First-principles data

Q: What does optPBE-vdW give for Pb₄Sn₂Mg₂Te₇S (P1) (remark: doubtful: it includes the strain energy of another functional's geometry)?
A: The ΔE_mix vs. C2/m Pb₂SnMgTe₄ and C2/m Pb₂SnMgS₄ is 9.425 meV per atom.